Simulation summary

compound; experimental value; theory; remark; result
Ge(110)/Mo3Os interface; -; r2SCAN with HSE06 band edges; this method failed its lab check; "barrier height Φ_Bn 0.62 eV; barrier height Φ_Bp 0.03 eV"
fcc Al(100) deposited on cubic SrTiO3(100); -; r2SCAN+rVV10 with HSE06 band edges; this method failed a lab check: a barrier's change between two metals on one substrate; "barrier height Φ_Bn 0.248 eV; barrier height Φ_Bp 3.09 eV"
Au on 3C-SiC(110); Au on SiC (3C): Schottky barrier for electrons 1.2 eV (300 K, n-type, C-V), Schottky barrier for holes 1.12 eV (300 K, p-type, I-V); r2SCAN with HSE06 band edges; this method failed its lab check; "barrier height Φ_Bn 0.24 eV; barrier height Φ_Bp 1.98 eV"
cubic SrHg(110) deposited on tetragonal HgCdTe2(100) [zincblende (110)]; -; r2SCAN+rVV10 with HSE06 band edges; this method failed a lab check: a barrier's change between two metals on one substrate; "barrier height Φ_Bn -0.08 eV; barrier height Φ_Bp 0.51 eV"
Ti2CCl2/monolayer α-In2Se3 (tetrahedral In down); -; r2SCAN+rVV10 with HSE06 band edges; this method failed a lab check: a barrier's change between two contacts, against spectra; "barrier height Φ_Bn 0.73 eV; barrier height Φ_Bp 0.808 eV"
Fm-3m Ir(100) on P-6m2 GaSe(0001); -; r2SCAN+rVV10 with HSE06 band edges; this method failed a lab check: a barrier's change between two metals on one substrate; "barrier height Φ_Bn 0.79 eV; barrier height Φ_Bp 0.99 eV"
AlGaN2(10-10)/WSi2 interface; -; r2SCAN with HSE06 band edges; this method failed its lab check; "barrier height Φ_Bn 1.42 eV; barrier height Φ_Bp 2.77 eV"
CaCu5-type ThIr5(0001) deposited on orthorhombic Sr2Ge(100); -; r2SCAN+rVV10 with HSE06 band edges; this method failed a lab check: a barrier's change between two metals on one substrate; "barrier height Φ_Bn 0.48 eV; barrier height Φ_Bp 0.31 eV"
P63mc Ru7B3(10-10) on I-42d SiO2(100); -; r2SCAN+rVV10 with HSE06 band edges; this method failed a lab check: a barrier's change between two metals on one substrate; "barrier height Φ_Bn 3.43 eV; barrier height Φ_Bp 4.39 eV"
Pm-3m NiAl(110) on P212121 BaSiO3(001); -; r2SCAN+rVV10 with HSE06 band edges; this method failed a lab check: a barrier's change between two metals on one substrate; "barrier height Φ_Bn 2.47 eV; barrier height Φ_Bp 3.99 eV"
Cmce Ga(100) on P63/mmc BN(0001), fit 2; -; r2SCAN+rVV10 with HSE06 band edges; this method failed a lab check: a barrier's change between two metals on one substrate; "barrier height Φ_Bn 2.80 eV; barrier height Φ_Bp 2.72 eV"
amorphous Si0.8Zn0.2O1.8 gate dielectric on monolayer WSe2; -; r2SCAN with hybrid band edges; "a learned potential made the glass; this method failed its lab check"; "conduction band offset (CBO, Si0.8Zn0.2O1.8 relative to WSe2) 1.628 eV; valence band offset (VBO, hole barrier) 4.891 eV"
hexagonal TiB2(10-12) deposited on β-Lu2Si2O7(110); -; r2SCAN+rVV10 with HSE06 band edges; this method failed a lab check: a barrier's change between two metals on one substrate; "barrier height Φ_Bn 1.98 eV; barrier height Φ_Bp 4.75 eV"
W(110)/monolayer PtSe2; -; r2SCAN+rVV10 with HSE06 band edges; "the sheet didn't stay whole; this method failed a lab check: a barrier's change between two contacts, against spectra"; "barrier height Φ_Bn 1.18 eV; barrier height Φ_Bp 0.561 eV"
BeTe(110)/Nb interface; -; r2SCAN with HSE06 band edges; "this method failed a lab check: a barrier's change between two contacts on one III–V crystal; this method failed a lab check: a barrier's change between two nitrides or other such compounds on Si or Ge"; "barrier height Φ_Bn 1.27 eV; barrier height Φ_Bp 1.14 eV"
Si(111)/ReSi interface, with N segregated at the interface; -; r2SCAN with HSE06 band edges; this method failed its lab check; "barrier height Φ_Bn 0.32 eV; barrier height Φ_Bp 0.80 eV"
monolayer MoSSe (S side down) on Nb2CS2; -; r2SCAN+rVV10 with HSE06 band edges; this method failed a lab check: a barrier's change between two contacts, against spectra; "barrier height Φ_Bn 1.155 eV; barrier height Φ_Bp 0.792 eV"
ErSi on Si(111), with segregated B; -; r2SCAN with HSE06 band edges; "this method failed its lab check; 4f levels left out"; "barrier height Φ_Bn 0.49 eV; barrier height Φ_Bp 0.63 eV"
Fm-3m Ir(111) on C2/c CaGa4O7(100); -; r2SCAN+rVV10 with HSE06 band edges; this method failed a lab check: a barrier's change between two metals on one substrate; "barrier height Φ_Bn 1.84 eV; barrier height Φ_Bp 2.64 eV"
hexagonal Ti(10-10) deposited on tetragonal Ga2AsP(100) [zincblende (110)]; -; r2SCAN+rVV10 with HSE06 band edges; this method failed a lab check: a barrier's change between two metals on one substrate; "barrier height Φ_Bn 0.883 eV; barrier height Φ_Bp 0.877 eV"
monoclinic MoO2(10-1) deposited on zinc-blende AlSb(110); -; r2SCAN+rVV10 with HSE06 band edges; this method failed a lab check: a barrier's change between two metals on one substrate; "barrier height Φ_Bn 0.96 eV; barrier height Φ_Bp 0.60 eV"
tetragonal TiAl3(101) deposited on rhombohedral RbDyO2(10-14); -; r2SCAN+rVV10 with HSE06 band edges; "this method failed a lab check: a barrier's change between two metals on one substrate; 4f levels left out"; "barrier height Φ_Bn 0.83 eV; barrier height Φ_Bp 4.21 eV"
cubic ZrIr3(111) deposited on hexagonal perovskite Ba5Ta4O15(0001); -; r2SCAN+rVV10 with HSE06 band edges; this method failed a lab check: a barrier's change between two metals on one substrate; "barrier height Φ_Bn 0.13 eV; barrier height Φ_Bp 4.22 eV"
NiSi on Si(111), with segregated Mg; -; r2SCAN with HSE06 band edges; this method failed its lab check; "barrier height Φ_Bn 0.43 eV; barrier height Φ_Bp 0.68 eV"